First-principles data

Calculations on AuBa₂O₂I (#166) with r²SCAN yield a conventional cell volume (hexagonal axes, 18 atoms) of 519.2 Å³ and a volume per atom of 28.84 Å³. Calculations on NaCl-type NaBr with r2SCAN+rVV10 yield a conventional cell volume of 205.1 Å³ and a number of formula units Z of 4. With r2SCAN+U+rVV10, we obtain for VRbBr₃ (#185) a conventional cell volume of 888.6 Å³ and a number of formula units Z of 6. With BLYP, we obtain for tetragonal TaNaO₃ (#127) a conventional cell volume of 125.3 Å³ and a number of atoms in the cell of 10.